HSEsol run on AgTi2 (I4/mmm) finished: unit cell volume = 99.54 Å³, number of formula units Z = 2
revPBE run on Cs2CuNbSe4 (Fddd) finished: unit cell volume (64 atoms) = 2469 Å³
DFT (LDA) run on BiSbSnTe4 (R3m) finished: unit cell volume (hexagonal axes, Z = 3) = 664.7 Å³
SG4 run on AlAsGa6Sb6 (Imm2) finished: unit cell volume = 771.3 Å³, number of formula units Z = 2
DFT (r2SCAN) run on alpha-Cu3V2O8 (P-1) finished: unit cell volume = 155.3 Å³, number of formula units Z = 1
PET-MAD-S 1.6 (machine-learned potential) run on HgPtSe2 (C2/m) (remark: doubtful: it relaxed to a cell whose proportions differ from the given one's by over 8%) finished: unit cell volume = 191.8 Å³, number of atoms in the cell = 8
DFT-PBEsol run on Ba2ScBiO6 (Fm-3m) finished: unit cell volume = 582.8 Å³, number of atoms in the cell = 40
Stillinger-Weber (force field) run on Cd4SeTe3 (R3m) finished: unit cell volume (hexagonal axes) = 775.8 Å³, number of atoms in the cell = 24, volume per atom = 32.32 Å³